Formula  Symmetry  Functional  Remark  Result
SrCoO2Br  Cmcm  r²SCAN+U  -  net magnetic moment 0.00 μB/formula unit
monoclinic Ba₄N₂Te  P2/m  r²SCAN  -  net moment 0.00 μB per formula unit
Ti4Zn3Hg  I4/mmm  BEEF-vdW  another spin order may be lower  total spin moment per formula unit 2.97 μB
triclinic FrRuCl₂F₄  P1̄  r²SCAN  not the ground state  total magnetic moment 3.00 μB/formula unit
tetragonal SrCuF₄  I4₁/a  SOGGA  other calculations of this phase find no net moment  net moment 1.00 μB per formula unit
orthorhombic Cs₂PdAs₂  Cmcm  r²SCAN+rVV10  -  net moment 0.00 μB/formula unit
tetragonal Ta₄Ru₃Co  I4/mmm  OFR2  another spin order may be lower  total spin moment per formula unit 1.40 μB
V8Ge5C4  P-6m2  r²SCAN  -  net magnetic moment 0.00 μB per formula unit
orthorhombic Pb₂F₃  Pca2₁  r²SCAN+rVV10  -  net moment 0.00 μB per formula unit
SmPdAs  P-62m  GGA-PBE  4f moments left out  total magnetic moment 0.00 μB per formula unit
post-perovskite ferric oxide  Cmcm  r²SCAN+U  -  net moment 0.00 μB/formula unit
monoclinic Pb₅Cr₂V₂O₁₆  C2  r²SCAN+rVV10  -  total spin moment per formula unit 0.00 μB
tetragonal K₂NiBr₅  I4mm  GGA-PBEsol  another spin order may be lower  magnetic moment per formula unit 1.00 μB
tetragonal Nd₂PdPb  I4/mcm  r²SCAN  4f moments left out  total magnetic moment 0.78 μB per formula unit
thortveitite-type nickel pyroarsenate  -  r²SCAN+U  -  total magnetic moment 0.00 μB/formula unit
orthorhombic SbOBr (antimony oxybromide)  Pmn2₁  r²SCAN+rVV10  -  net magnetic moment per formula unit 0.00 μB
monoclinic La₂InGe  P2₁/m  r²SCAN  -  net magnetic moment per formula unit 1.01 μB
cubic Ba₂RhVO₆  Fm3̄m  r²SCAN  -  net moment 0.00 μB per formula unit
tetragonal Pm₃Ag₂  P4/mmm  r²SCAN  4f moments left out  magnetic moment per formula unit 0.00 μB
trigonal Mg₂In₂SeS₄  P3̄m1  r²SCAN+rVV10  -  magnetic moment 0.00 μB per formula unit
Ba4Lu2O4(O2)3  P-1  r²SCAN  -  total spin moment 0.00 μB/formula unit
orthorhombic Ag₂Nb₂S₅  Pnma  r²SCAN  -  net magnetic moment 0.00 μB/formula unit
cubic Au₃Al  Pm3̄m  r²SCAN  -  magnetic moment 0.00 μB/formula unit
Pd12Pt6Sn  R-3  r²SCAN  -  total magnetic moment per formula unit 3.83 μB